Computed values

crystal; space group; method; result
monoclinic Pt2AgZn6; #12; r²SCAN; "elastic stiffness C11 179 GPa; elastic stiffness C12 134 GPa; elastic stiffness C13 100 GPa; elastic stiffness C22 170 GPa; elastic stiffness C23 122 GPa; elastic stiffness C33 184 GPa"
nchwaningite (Mn2SiO3(OH)2·H2O); -; r2SCAN+U+rVV10 and HSE06; "elastic stiffness C44 19.5 GPa; elastic stiffness C55 55.6 GPa; elastic stiffness C66 17.2 GPa"
HfF4; C2/c; r²SCAN; elastic stiffness C46 -2.7 GPa
rhombohedral MgZn2Cr3O8; #166; r2SCAN+U; "elastic stiffness C11 333 GPa; elastic stiffness C12 137 GPa; elastic stiffness C13 116 GPa; elastic stiffness C33 305 GPa; elastic stiffness C44 70.1 GPa; elastic stiffness C14 18.9 GPa"
orthorhombic Pt3In2Si; #63; r²SCAN; "elastic stiffness C44 73.2 GPa; elastic stiffness C55 60.2 GPa; elastic stiffness C66 24.3 GPa"
monoclinic Sr2PtGeN; #11; r²SCAN; "elastic stiffness C11 94.8 GPa; elastic stiffness C12 67.3 GPa; elastic stiffness C13 38.4 GPa; elastic stiffness C22 77.2 GPa; elastic stiffness C23 27.9 GPa; elastic stiffness C33 84.1 GPa"
monoclinic TlOsBr6; #15; r2SCAN+rVV10; "elastic stiffness C44 6.6 GPa; elastic stiffness C55 6.1 GPa; elastic stiffness C66 11.0 GPa; elastic stiffness C15 -1.8 GPa; elastic stiffness C25 -2.3 GPa; elastic stiffness C35 5.1 GPa"
BaSrSnO4; Cmcm; r²SCAN; "elastic stiffness C11 200 GPa; elastic stiffness C12 75.7 GPa; elastic stiffness C13 68.5 GPa; elastic stiffness C22 219 GPa; elastic stiffness C23 75.7 GPa; elastic stiffness C33 200 GPa"
Cs4CdBi2; R-3m; r2SCAN+rVV10; "elastic stiffness C11 16.5 GPa; elastic stiffness C12 7.5 GPa; elastic stiffness C13 5.7 GPa; elastic stiffness C33 24.4 GPa; elastic stiffness C44 2.1 GPa; elastic stiffness C14 0.0 GPa"
Ni2MnS4; Imma; r²SCAN; "elastic stiffness C11 140 GPa; elastic stiffness C12 45.7 GPa; elastic stiffness C13 52.0 GPa; elastic stiffness C22 152 GPa; elastic stiffness C23 63.3 GPa; elastic stiffness C33 132 GPa"
Cu2ZnSnSe3S; P1; r²SCAN; "elastic stiffness C24 0.1 GPa; elastic stiffness C25 0.2 GPa; elastic stiffness C26 -0.5 GPa; elastic stiffness C34 0.1 GPa; elastic stiffness C35 0.7 GPa; elastic stiffness C36 -0.3 GPa"
tetragonal NiPt2Zn3; #123; r²SCAN; "elastic stiffness C11 299 GPa; elastic stiffness C12 111 GPa; elastic stiffness C13 166 GPa; elastic stiffness C33 209 GPa; elastic stiffness C44 96.5 GPa; elastic stiffness C66 74.7 GPa"
LaSiBO5 stillwellite; #144; r²SCAN; "elastic stiffness C11 222 GPa; elastic stiffness C12 76.4 GPa; elastic stiffness C13 123 GPa; elastic stiffness C33 274 GPa; elastic stiffness C44 70.2 GPa; elastic stiffness C14 -3.8 GPa"
monoclinic NiCr3(PO4)4; #6; r2SCAN+U; "elastic stiffness C11 164 GPa; elastic stiffness C12 31.8 GPa; elastic stiffness C13 55.6 GPa; elastic stiffness C22 195 GPa; elastic stiffness C23 23.6 GPa; elastic stiffness C33 177 GPa"
monoclinic AgCuZrTe3; #12; r2SCAN+rVV10; elastic stiffness C46 2.6 GPa
Y2MgIrO6; P21/c; r²SCAN; "elastic stiffness C11 258 GPa; elastic stiffness C12 167 GPa; elastic stiffness C13 108 GPa; elastic stiffness C22 313 GPa; elastic stiffness C23 130 GPa; elastic stiffness C33 272 GPa"
hexagonal Hf2Fe3Sn; #194; r²SCAN; "elastic stiffness C11 249 GPa; elastic stiffness C12 47.1 GPa; elastic stiffness C13 87.8 GPa; elastic stiffness C33 259 GPa; elastic stiffness C44 52.1 GPa"
tetragonal CsCd4P3; #123; r2SCAN+rVV10; "elastic stiffness C11 87.1 GPa; elastic stiffness C12 20.4 GPa; elastic stiffness C13 18.7 GPa; elastic stiffness C33 48.2 GPa; elastic stiffness C44 14.6 GPa; elastic stiffness C66 21.9 GPa"
BaPtGa3; I4mm; r²SCAN; "elastic stiffness C11 110 GPa; elastic stiffness C12 36.6 GPa; elastic stiffness C13 59.0 GPa; elastic stiffness C33 117 GPa; elastic stiffness C44 39.0 GPa; elastic stiffness C66 25.8 GPa"
monoclinic Y4Ni10Ga21; #12; r²SCAN; elastic stiffness C46 -4.7 GPa
tetragonal ScTi4Rh5; #123; r²SCAN; "elastic stiffness C11 209 GPa; elastic stiffness C12 137 GPa; elastic stiffness C13 177 GPa; elastic stiffness C33 236 GPa; elastic stiffness C44 55.4 GPa; elastic stiffness C66 52.2 GPa"
tetragonal Ba4Pd; #139; r2SCAN+rVV10; "elastic stiffness C11 26.2 GPa; elastic stiffness C12 8.8 GPa; elastic stiffness C13 6.5 GPa; elastic stiffness C33 14.8 GPa; elastic stiffness C44 7.9 GPa; elastic stiffness C66 9.2 GPa"
monoclinic InF2; #12; r²SCAN; elastic stiffness C46 -4.3 GPa
monoclinic CuZn(SO4)2; #14; r²SCAN; "elastic stiffness C11 111 GPa; elastic stiffness C12 67.7 GPa; elastic stiffness C13 38.7 GPa; elastic stiffness C22 170 GPa; elastic stiffness C23 50.7 GPa; elastic stiffness C33 103 GPa"